DFT results

formula & symmetry & method & magnetic moment [Bohr magnetons per atom] \\
\hline
KMoF4 & Cmcm & r2SCAN & 0.00 \\
tetragonal CdTl$_{2}$SnPo$_{4}$ & I$\bar{4}$2m & r2SCAN+rVV10 & 0.00 \\
Na2Te & P63/mmc & r2SCAN & 0.00 \\
tetragonal CaNi$_{4}$As$_{2}$ & P4$_{2}$/mnm & r2SCAN+rVV10 & 0.00 \\
monoclinic Gd$_{2}$AlGe$_{6}$ & C2/m & r2SCAN & 0.00 \\
cubic Os$_{2}$BeSi & Fm$\bar{3}$m & PBE & 0.00 \\
cubic K$_{3}$CuO & Pm$\bar{3}$m & r2SCAN & 0.00 \\
orthorhombic K$_{2}$LiVS$_{4}$ & Fddd & r2SCAN+rVV10 & 0.00 \\
tetragonal SrCaTl$_{4}$In$_{2}$ & I4/mmm & r2SCAN & 0.00 \\
NbMoO5Cl & P21 & r2SCAN+rVV10 & 0.00 \\
ReTiBa$_2$O$_6$ & P4/mmm & r2SCAN+U & 0.00 \\
hexagonal RbVCl$_{3}$ & P6$_{3}$/mmc & HSE06+D3 & 0.00 \\
orthorhombic RbB$_{5}$C & Pmc2$_{1}$ & r2SCAN & 0.00 \\
NaCoC$_2$O$_6$ & R-3 & r2SCAN & 0.00 \\
cubic LiNiAl$_{2}$ & Fm$\bar{3}$m & r2SCAN & 0.00 \\
rhombohedral ScTiCu$_{3}$Al & R3m & r2SCAN & 0.00 \\